Computed values

1. orthorhombic PdCoCsF6 (No. 74): r2SCAN+U unit cell volume 592.2 Å³, number of formula units Z 4
2. trigonal CdAs2O6 (cadmium metaarsenate) (No. 162): PET-OMAD-S (machine-learned potential) unit cell volume 102.0 Å³, number of formula units Z 1, volume per atom 11.33 Å³
3. hexagonal Ru3Sc5 (No. 193): PET-OMat-S (machine-learned potential) unit cell volume 304.8 Å³, number of formula units Z 2
4. monoclinic In6PAs2Sb3 (No. 8): HSE06 unit cell volume 748.4 Å³, number of formula units Z 2